Computed values

With r²SCAN, we obtain for Pt3AuZn8 (space group I4/mmm) a nearest-neighbour bond length d(Pt–Zn) of 2.55 Å and a nearest-neighbour bond length d(Au–Zn) of 2.63 Å.
Calculations on La2RuIrIn4 (space group Amm2) with r²SCAN yield a nearest-neighbour bond length d(La–Ru) of 2.46 Å, a nearest-neighbour bond length d(La–Ir) of 2.73 Å and a nearest-neighbour bond length d(Ir–In) of 2.82 Å.
Calculations on Sc6C3P (space group P2_1/m) with r²SCAN yield a nearest-neighbour bond length d(Sc–C) of 2.22 Å and a nearest-neighbour bond length d(Sc–P) of 2.66 Å.
Calculations on CaPtAl (space group Pnma) with r²SCAN yield a nearest-neighbour bond length d(Pt–Al) of 2.57 Å and a nearest-neighbour bond length d(Ca–Pt) of 2.97 Å.